Simulation summary

Calculations on LiYBe2F8 (space group I-4m2) with hybrid DFT (HSE06) yield a magnetic moment of 0.00 μB per formula unit.
Calculations on Ni3Ga5Ge (space group P3m1) with DFT (r2SCAN) yield a magnetic moment of 0.00 μB per formula unit.
Calculations on beta-manganese monoboride with DFT (PBE) yield a magnetic moment of 1.85 μB per formula unit.
Calculations on RbLiGaF6 (space group Imma) with DFT (r2SCAN) yield a magnetic moment of 1.00 μB per formula unit.
With DFT (PBEsol), we obtain for LaCoMnSi2 (space group I-4m2) (remark: other calculations of this phase find no net moment) a magnetic moment of 0.52 μB per formula unit.
Calculations on EuPt5Bi (space group R-3) with PBE+U (remark: another spin order may be lower) yield a magnetic moment of 6.80 μB per formula unit.
With DFT (r2SCAN), we obtain for NbMo6S8 (space group P-1) (remark: the magnetic order is undecided) a magnetic moment of 1.00 μB per formula unit.
With r2SCAN+rVV10, we obtain for Zn3AlSb3 (space group C2/c) a magnetic moment of 0.00 μB per formula unit.
Calculations on Mn2Fe2BSbAs (space group P4/m) with DFT (r2SCAN) yield a magnetic moment of 10.5 μB per formula unit.
Calculations on IrPd3Ni (space group Cm) with DFT (r2SCAN) (remark: another spin order may be lower) yield a magnetic moment of 2.34 μB per formula unit.
Calculations on FeCo2Ni (space group P4/mmm) with DFT (PBEsol) yield a magnetic moment of 6.41 μB per formula unit.
Calculations on PtSbAs (space group P2_13) with DFT (r2SCAN) yield a magnetic moment of 0.00 μB per formula unit.